DFT results

We ran r²SCAN on cubic MgFe4As12 (Im-3, No. 204) and found that its mean Bader basin volume (Mg) is 7.3 Å³, its mean Bader basin volume (Fe) is 11.1 Å³ and its mean Bader basin volume (As) is 19.7 Å³.
When orthorhombic Dy(SeO3)Cl (Pnma, No. 62) is calculated with r²SCAN, the hole Frohlich coupling is 7.21 and the mean longitudinal polar phonon is 43 meV.
When NdN(100) (Fm-3m) covered by TlF(100) (Pbcm) is calculated with r2SCAN+rVV10, the work of separation is 0.434 J/m², the shortest distance across is 3.66 Å and the interface dipole is 0.177 eV.
When orthorhombic PdNO2F6 (Cmmm, No. 65) is calculated with HSE06+D3(BJ), the net moment is 0.10 μB/atom.
We ran r²SCAN on hexagonal ErIrSn (P-62m, No. 189) and found that its states at the Fermi level is 0.60 per eV per atom.
We ran r²SCAN on tetragonal Sr2Ag4Ga3Al (P-4m2, No. 115) and found that its plasma frequency is 5.15 eV, its rms Fermi velocity is 7.00 ×10⁵ m/s, its resistivity times mean free path is 13.5 ×10⁻¹⁶ Ω m², its lowest plasma frequency is 3.41 eV, its highest plasma frequency is 5.83 eV and its resistivity times mean free path along best axis is 10.4 ×10⁻¹⁶ Ω m².
We ran PET-OMat-S (machine-learned potential) on tetragonal Y4TaN5 (I4, No. 79) and found that its lowest optical phonon at the zone centre (negative if imaginary) is 139.4 cm⁻¹.
When monoclinic Na3LiZnTeO6 (C2, No. 5) is calculated with r²SCAN, the electrons per atom (filled shells, O 2p) is 5.2 and the band centre from the valence band top (filled shells, O 2p) is -2.14 eV.
We ran r²SCAN on monoclinic Cs3KZn2Sn2 (Pm, No. 6) and found that its elastic constant (C46) is 2.2 GPa.
When Sc2Mg3Pt4 (C2/m) is calculated with r²SCAN, the elastic constant (C44) is 37.9 GPa, the elastic constant (C55) is 43.3 GPa, the elastic constant (C66) is 72.0 GPa, the elastic constant (C15) is 21.5 GPa, the elastic constant (C25) is -17.1 GPa and the elastic constant (C35) is -20.5 GPa.
We ran r²SCAN on orthorhombic NiPd (Pmma, No. 51) and found that its permittivity at 633 nm (ε1) is -11 and its permittivity at 633 nm (ε2) is 20.
When tetragonal YCu2O4 (I4_1/a, No. 88) is calculated with r²SCAN, the mean electron mass is 1.10 m_e.